Computed values

- InBa8N4 (#166): PET-OMat-S (machine-learned potential) conventional cell volume (hexagonal axes, 39 atoms) 1478 Å³
- CrH3 (Pm-3m): DFT (PBEsol) conventional cell volume 19.86 Å³, number of atoms in the cell 4